Calculated properties

| Compound | Symmetry | Functional | C_V,m at 50 K [J/(mol K)] | C_V,m at 100 K [J/(mol K)] | C_V,m at 200 K [J/(mol K)] | C_V,m at 298 K [J/(mol K)] | C_V,m at 600 K [J/(mol K)] | C_V,m at 1000 K [J/(mol K)] |
|---|---|---|---|---|---|---|---|---|
| SrAgAs | P-62m | r²SCAN | 37.5 | 60.6 | 70.8 | 72.9 | 74.4 | 74.7 |
| GeSbTe3 | R-3 | r2SCAN+rVV10 | 67.0 | 99.5 | 117.0 | 121.0 | 124.0 | 124.5 |
| K2BiScTe4 | P2/m | r2SCAN+rVV10 | 104.8 | 164.0 | 189.6 | 194.4 | 198.4 | 199.2 |
| cubic perovskite RbVF3 | - | r2SCAN+U | 27.0 | 64.0 | 98.0 | 110.5 | 121.0 | 123.5 |
| RbAgTe | P63/mmc | r2SCAN+rVV10 | 47.7 | 65.4 | 72.3 | 73.5 | 74.4 | 74.7 |
| AgCuGa2Te2Se2 | C2 | r2SCAN+rVV10 | 81.6 | 144.0 | 181.6 | 191.2 | 197.6 | 198.4 |
| nickel tantalate (NiTa2O6) | P42/mnm | r2SCAN+U | 26.1 | 68.4 | 134.1 | 169.2 | 207.0 | 217.8 |
| MgNb4O10 | P1 | r²SCAN | 27 | 98 | 216 | 279 | 345 | 363 |
| Pt5TlSi | P4/mmm | r²SCAN | 80.5 | 128.8 | 158.2 | 166.6 | 172.2 | 173.6 |
| Ag3GeSe2S2 | C2 | r²SCAN | 84.0 | 136.8 | 176.8 | 188.8 | 196.8 | 198.4 |
| uranium oxytetrafluoride (UOF4) | R3m | r²SCAN | 39.0 | 74.4 | 109.8 | 125.4 | 141.6 | 146.4 |
| Cu2CdO4 | I41/a | r²SCAN | 21.0 | 55.3 | 105.0 | 132.3 | 161.7 | 169.4 |